Calculated properties

Within r²SCAN+rVV10, Sr$_{3}$Sc$_{4}$O$_{9}$ (R32, rhombohedral) is found to have a unit cell volume (hexagonal axes, 48 atoms) of 651.4 Å³.

Within r²SCAN, orthorhombic silver chromate is found to have a unit cell volume (28 atoms) of 383.6 Å³.

NaRuO$_{2}$ (C2/m, monoclinic) was studied in r²SCAN, where its unit cell volume equals 85.84 Å³ and its number of formula units Z equals 2.

Within r²SCAN, CuBeAlSi$_{2}$S$_{7}$ (P3$_{1}$, trigonal) is found to have a unit cell volume (36 atoms) of 770.0 Å³.

YZr$_{3}$ (P4/mmm, tetragonal) was studied in AM05, where its unit cell volume (4 atoms) equals 96.96 Å³.

HfTiS$_{2}$Se$_{2}$ (P2/m, monoclinic) was studied in r²SCAN+D3(BJ), where its unit cell volume equals 132.9 Å³ and its number of atoms in the cell equals 6.

TaW6N7 (R-3) was studied in MACE-MPA-0 (machine-learned potential), where its unit cell volume (hexagonal axes, Z = 3) equals 443.6 Å³.

Within r²SCAN, lithium beryllium phosphate (R3, rhombohedral) is found to have a unit cell volume (hexagonal axes, Z = 18) of 1222 Å³ and a volume per atom of 9.700 Å³.

UOF$_{2}$ (Cmcm, orthorhombic) was studied in r²SCAN+rVV10, where its unit cell volume equals 195.5 Å³ and its number of atoms in the cell equals 16.

MgGa5P4 (R3m) was studied in SevenNet-0 (machine-learned potential), where its unit cell volume (hexagonal axes, Z = 3) equals 667.7 Å³.

Fe3ZnN (Pm-3m) was studied in MACE-MPA-0 (machine-learned potential), where its unit cell volume equals 53.63 Å³ and its number of formula units Z equals 1.

Within SevenNet-0 (machine-learned potential), Mg3ZnSe4 (Cmmm) is found to have a unit cell volume of 330.0 Å³, a number of formula units Z of 2 and a volume per atom of 20.62 Å³.